DFT results

Compound; Space group; Case; Method; Remark; Result
Y0.35In0.65TaO4; P2/c; random alloy; DFT-HSE06; -; "theoretical band gap with SOC 5.40 eV; theoretical smallest direct gap 5.66 eV"
InSn2Sb3; I4/mmm, #139; -; DFT-HSE06; -; theoretical band gap with SOC 0.00 eV
CuInO3; R3m, #160; -; DFT-HSE06; -; "theoretical band gap with SOC 0.26 eV; theoretical SOC-corrected minimum direct gap 0.33 eV"
SrAuSb; I41md, #109; -; DFT-HSE06; -; theoretical band gap with SOC 0.00 eV
Ti2Te3S; Pm, #6; -; DFT-HSE06; -; theoretical band gap with SOC 0.00 eV
Ti2Zn5Sn; Pbam, #55; -; DFT-r2SCAN; -; theoretical band gap with SOC 0.00 eV
Pt3AuZn6; P21/m, #11; -; DFT-r2SCAN; -; theoretical band gap with SOC 0.00 eV
TaNi14Cu; P4/mmm, #123; -; DFT-r2SCAN; -; theoretical band gap with SOC 0.00 eV
FeNb3Te6; P6322, #182; -; r2SCAN+rVV10; -; theoretical band gap with SOC 0.00 eV
AgMg23W7TcO48; P1, #1; -; r2SCANh; -; "theoretical band gap with SOC 1.47 eV; formation energy with respect to competing phases 84 meV per atom"
B0.875Ga0.125N; P63/mmc, #194; random solid solution; DFT-HSE06; The cell didn't keep the structure that is given, since its atoms moved up to 1.2 Å from their sites, so its values are those of a distorted form; theoretical band gap with SOC 5.19 eV
Hf2Rh3In; P-3m1, #164; -; DFT-r2SCAN; -; theoretical band gap with SOC 0.00 eV
CuGa0.75B0.25Se2; I-42d, #122; random solid solution; DFT-HSE06; -; theoretical band gap with SOC 1.60 eV
Mg0.896Zn0.104Se; P63mc; random alloy; DFT-HSE06; -; "theoretical band gap with SOC 3.43 eV; theoretical bandgap bowing coefficient b 0.34 eV"
Hf2N; Pnnm, #58; -; DFT-r2SCAN; -; theoretical band gap with SOC 0.00 eV
InAlN (11.7% In); P63mc, #186; random solid solution; DFT-HSE06; -; "theoretical band gap with SOC 4.48 eV; theoretical bandgap bowing coefficient b 5.29 eV"